Within r2SCAN meta-GGA, BaNbS3 [P63/mmc] is found to have a modulus of rigidity of 13.0 GPa, a Young's modulus of 36.0 GPa, a Poisson ratio of 0.39, a ρ of 4.57 g/cm^3, a bulk modulus of 51.9 GPa and an A^U of 25.

chalcopyrite ZnGeAs2 [#122] (on the r2SCAN structure) was studied in DD-RSH-CAM with spin-orbit coupling, where its calculated E_g^dir equals 1.09 eV. When ZnGeAs2 (I-42d) is measured, the band gap is 1.15 eV (chalcopyrite, 300 K).

Within r²SCAN+U, Cs2SrFe12O20 [#202] is found to have a ρ of 4.08 g/cm^3 and a decomposition energy (negative if stable) of 105 meV/atom.

Rb2CuAuS2 [C2/m] was studied in r²SCAN+rVV10, where its calculated E_g^dir equals 1.64 eV and its calculated E_g^SOC equals 1.53 eV.

Within r²SCAN+U, BiCr3(BO3)4 [#155] (at 300 K) is found to have an a-axis κ_ph within one 100 nm crystallite of 6.3 W/mK, a κ_L along b in a single 100 nm grain of 6.3 W/mK and a c-axis lattice thermal conductivity of a single 100 nm grain of 6.5 W/mK.

Within r2SCAN meta-GGA, Fe13Si2 [#2] is found to have a stiffness matrix element C24 of 23.9 GPa, a stiffness matrix element C25 of 32.7 GPa, a stiffness matrix element C26 of -7.9 GPa, a stiffness matrix element C34 of -25.1 GPa, a stiffness matrix element C35 of 13.0 GPa and a stiffness matrix element C36 of 7.4 GPa.

Li on Mg's site in calcium ferrite-type MgAl2O4 [Pnma] was studied in r²SCAN with HSE06 band edges (remark: further charges may be stable), where its emission linewidth at 300 K for electron capture by the 0 charge state equals 0.92 eV.

Within r2SCAN meta-GGA, Zr2Zn [I4/mcm] is found to have a Drude plasma frequency of 2.81 eV, a v_F,rms of 2.86 ×10⁵ m/s, a ρλ of 19.9 ×10⁻¹⁶ Ω m², a minimum plasma energy ħω_p of 2.64 eV, a largest principal plasma frequency of 3.11 eV and a ρλ product along the best axis of 19.5 ×10⁻¹⁶ Ω m².

Within r²SCAN+rVV10, C7H5Br2NO2 [P-1] is found to have a H–O nearest-neighbor distance of 0.98 Å, a C–H nearest-neighbor distance of 1.08 Å, a C–N nearest-neighbor distance of 1.28 Å, a C–O nearest-neighbor distance of 1.34 Å, a smallest carbon–carbon separation d_min of 1.38 Å and a C–Br nearest-neighbor distance of 1.89 Å.

Within r2SCAN meta-GGA, ordered Li2Se0.5S0.5 [#123] is found to have an average electron effective mass of 0.39 m_e.

Within r2SCAN meta-GGA, Nb2Co3Ir3 [#6] is found to have a modulus of rigidity of 128 GPa, a Young's modulus of 326 GPa, a Poisson ratio of 0.28, a ρ of 14.2 g/cm^3, a bulk modulus of 247 GPa and an A^U of 0.12.

Within PET-OMAD-S (machine-learned potential), Hf3Au [P4/mmm] is found to have a formation enthalpy of -0.29 eV atom⁻¹.

wurtzite-stannite Cu2HgSiS4 was studied in r²SCAN+SOC (remark: The undoped crystal's own electrons and holes change the coefficient by 10 μV/K or more up to 10¹⁸ per cm³ at 600 K and up to 10¹⁹ at 900 K, and the second set's often at heavier doping and lower temperature too. Those values, of which some even have their sign reversed, hang on the gap, and on giving electrons and holes the same relaxation time. r2SCAN usually makes a gap too narrow. HSE06 gives these bands a gap of 1.64 eV), where its n_i(600 K) equals 3.4e+16 per cm³ and its n_i(900 K) equals 8.2e+17 per cm³.

PbCr2O6 [#162] was studied in DFT (PBEsol), where its B_0 equals 94 GPa.

BaLaAgS3 [Cmcm] was studied in r²SCAN+rVV10, where its m_h* along a equals 0.92 m_e, its hole eff. mass (b direction) equals 1.1 m_e and its effective mass of holes in the c direction equals 1.9 m_e.

BSeF [#156] was studied in r²SCAN+D3(BJ), where its lowest optical phonon frequency at Γ (imaginary shown as negative) equals 211.7 cm-1, its direction-averaged lattice contribution to the thermal conductivity at 300 K equals 16.13 W/mK, its κ_L perpendicular to c at 300 K equals 23.40 W/mK and its lattice thermal conductivity (κ_xx + κ_yy + κ_zz)/3 at 300 K with one isotope per element equals 16.57 W/mK.

Pt5AlSb [P4/mmm] was studied in r2SCAN meta-GGA, where its colour parameter L* equals 85, its a* equals -2, its CIELAB b* (+ yellow, − blue) equals 0.00 and its C*_ab equals 2.

K2In2Sb2O [C2/m] was studied in HSE06 hybrid DFT, where its calculated bandgap energy equals 1.06 eV.

BaAg2SiSe2S2 [#5] was studied in r²SCAN+rVV10, where its mean force-constant self-term for Ag equals 49 N/m, its mean force-constant self-term for Ba equals 62 N/m, its mean force-constant self-term for Si equals 270 N/m, its mean force-constant self-term for Se equals 124 N/m and its mean force-constant self-term for S equals 134 N/m.

CoRu3As8 [#10] was studied in r2SCAN meta-GGA, where its Co 3d contribution to N(E_F) in states per eV per Co atom equals 0.43, its Ru 4d contribution to N(E_F) in states per eV per Ru atom equals 0.074, its As 4s contribution to N(E_F) in states per eV per As atom equals 0.006 and its As 4p contribution to N(E_F) in states per eV per As atom equals 0.050.

Within HSE06 hybrid DFT, chlorine at the oxygen position (Cl_O) in orthorhombic CaZrO3 (site 4c at 0.46 0.25 0.61) (remark: further charges may be stable) is found to have an ε(0/+) − E_v of 5.66 eV and an E_c − ε(0/+) of 0.00 eV.

Within DFT (PBEsol), Y2CoGe3 [#8] is found to have a lowest optical phonon frequency at Γ (imaginary shown as negative) of 93.49 cm-1, a λ of 0.539 and an electron mean free path λ (300 K) of 2.937 nm.

Ti3Nb3Al2 [Pmmm] was studied in r2SCAN meta-GGA, where its Ti 3d contribution to N(E_F) in states per eV per Ti atom equals 0.90, its Nb 4d contribution to N(E_F) in states per eV per Nb atom equals 0.78 and its Al 3p contribution to N(E_F) in states per eV per Al atom equals 0.32.

Sc2TeSe2 [#71] (at 300 K) was studied in r²SCAN+rVV10, where its lattice thermal conductivity (κ_l) along [100] equals 7.2 W/mK, its κ_L,b equals 7.8 W/mK and its lattice part of the thermal conductivity along c equals 4.6 W/mK.

Within r²SCAN+rVV10, TlTaH2Cl8 [#2] is found to have a VB1–VB2 splitting of 0.18 eV.

Within DFT (PBEsol), Sc3TiIn4 [#139] (remark: doubtful: two programs disagree under PBEsol) is found to have a largest on-site spin moment of 1.069 Bohr magnetons.

Within r2SCAN meta-GGA, the (10-10) surface of BiTiSbO6 [P-31c] (ending in half a plane of Bi2O4 over TiSb, from the bulk band edges) is found to have a surface electron affinity of 3.81 eV.

CaLa2O4 [Fd-3m] was studied in HSE06 hybrid DFT, where its calculated bandgap energy equals 5.32 eV.

Within HSE06 hybrid DFT, Ag4AlGaB2S8 [#5] is found to have an atomic volume of 18.7 Å^3/atom.

Within r2SCAN meta-GGA, Tm2Ni2Sn [P4/mbm] is found to have an electrical resistivity along the a axis at 300 K of 37 μΩ-cm and a ρ (I ∥ c) at 300 K of 16 μΩ-cm.

LaNi2In3 [#191] was studied in r2SCAN meta-GGA, where its unscreened Drude plasma frequency ħω_p equals 2.99 eV, its minimum Drude plasma frequency over polarization directions equals 2.78 eV, its energy of the lowest plasmon mode equals 12.48 eV, its plasmonic quality factor −ε_1/ε_2 at 633 nm equals 0.21, its α_s (opaque sample) equals 42 % and its luminous transmittance T_lum for a 10 nm thin film equals 31 %.

Within r2SCAN meta-GGA, Ti4Ru3Al [#47] is found to have a colour parameter L* of 80, an a* of 1, a CIELAB b* (+ yellow, − blue) of 0.00 and a C*_ab of 1.